Simulation summary

| compound | space group | case | method | result |
|---|---|---|---|---|
| La3LuBeS7 | P63 | at 600 K | r²SCAN | lattice thermal conductivity 1.0 W/mK; lattice contribution to thermal conductivity in the isotopically pure limit 1.0 W/mK; lattice thermal conductivity at a grain size of 100 nm 0.86 W/mK; lattice contribution to the thermal diffusivity 0.61 mm²/s; volumetric heat capacity at constant volume 1.70 MJ/(m³ K); anharmonic linewidth/frequency (heat-capacity-weighted, %) 4.8 |
| Cu3 O5 Sr2 | No. 65 | calculated at 300 K | r²SCAN | lattice thermal conductivity 7.0 W/mK; lattice contribution to thermal conductivity in the isotopically pure limit 7.1 W/mK; lattice thermal conductivity at a grain size of 100 nm 4.9 W/mK; lattice contribution to the thermal diffusivity 2.6 mm²/s; volumetric heat capacity at constant volume 2.65 MJ/(m³ K); anharmonic linewidth/frequency (heat-capacity-weighted, %) 2.4 |
| Al1 In1 S2 Se1 | No. 36 | calculated at 600 K | r2SCAN+rVV10 | lattice thermal conductivity 2.2 W/mK; lattice contribution to thermal conductivity in the isotopically pure limit 2.2 W/mK; lattice thermal conductivity at a grain size of 100 nm 1.6 W/mK; lattice contribution to the thermal diffusivity 1.3 mm²/s; volumetric heat capacity at constant volume 1.72 MJ/(m³ K); anharmonic linewidth/frequency (heat-capacity-weighted, %) 4.1 |
| cubic CsMnF3 | No. 221 | calculated at 300 K | r2SCAN+U | lattice thermal conductivity 3.0 W/mK; lattice contribution to thermal conductivity in the isotopically pure limit 3.0 W/mK; lattice thermal conductivity at a grain size of 100 nm 2.5 W/mK; lattice contribution to the thermal diffusivity 1.3 mm²/s; volumetric heat capacity at constant volume 2.35 MJ/(m³ K); anharmonic linewidth/frequency (heat-capacity-weighted, %) 3.8 |
| Ba5 Ir2 O9 | No. 150 | calculated at 300 K | r²SCAN | lattice contribution to the thermal conductivity parallel to a 1.5 W/mK; b-direction phonon thermal conductivity k_ph 1.5 W/mK; phonon thermal conductivity parallel to c 2.2 W/mK |
| Ir2 K3 O9 Zr1 | No. 194 | calculated at 600 K | r²SCAN | lattice thermal conductivity 2.0 W/mK; lattice contribution to thermal conductivity in the isotopically pure limit 2.0 W/mK; lattice thermal conductivity at a grain size of 100 nm 1.7 W/mK; lattice contribution to the thermal diffusivity 0.70 mm²/s; volumetric heat capacity at constant volume 2.85 MJ/(m³ K); anharmonic linewidth/frequency (heat-capacity-weighted, %) 4.3 |
| MgZn3S4 | Pm | at 600 K | r²SCAN | lattice contribution to the thermal conductivity parallel to a 7.2 W/mK; b-direction phonon thermal conductivity k_ph 7.8 W/mK; phonon thermal conductivity parallel to c 6.2 W/mK |
| CsBiO2 | C2/c | at 300 K | r²SCAN | lattice thermal conductivity 1.4 W/mK; lattice contribution to thermal conductivity in the isotopically pure limit 1.4 W/mK; lattice thermal conductivity at a grain size of 100 nm 1.1 W/mK; lattice contribution to the thermal diffusivity 0.91 mm²/s; volumetric heat capacity at constant volume 1.49 MJ/(m³ K); anharmonic linewidth/frequency (heat-capacity-weighted, %) 4.8 |
| Rb2Sn(IO3)6 | R-3 | at 600 K | r²SCAN | lattice contribution to the thermal conductivity parallel to a 0.86 W/mK; b-direction phonon thermal conductivity k_ph 0.86 W/mK; phonon thermal conductivity parallel to c 0.89 W/mK |
| hexagonal InGaO3 | - | calculated at 300 K | r²SCAN | lattice contribution to the thermal conductivity parallel to a 24 W/mK; b-direction phonon thermal conductivity k_ph 24 W/mK; phonon thermal conductivity parallel to c 22 W/mK |
| La1 Na1 Se2 | No. 166 | calculated at 300 K | r2SCAN+rVV10 | lattice thermal conductivity 3.4 W/mK; lattice contribution to thermal conductivity in the isotopically pure limit 3.4 W/mK; lattice thermal conductivity at a grain size of 100 nm 2.7 W/mK; lattice contribution to the thermal diffusivity 2.4 mm²/s; volumetric heat capacity at constant volume 1.43 MJ/(m³ K); anharmonic linewidth/frequency (heat-capacity-weighted, %) 2.0 |
| Bi3 Ga1 S6 | No. 36 | calculated at 300 K | r2SCAN+rVV10 | lattice thermal conductivity 0.63 W/mK; lattice contribution to thermal conductivity in the isotopically pure limit 0.63 W/mK; lattice thermal conductivity at a grain size of 100 nm 0.58 W/mK; lattice contribution to the thermal diffusivity 0.40 mm²/s; volumetric heat capacity at constant volume 1.58 MJ/(m³ K); anharmonic linewidth/frequency (heat-capacity-weighted, %) 6.4 |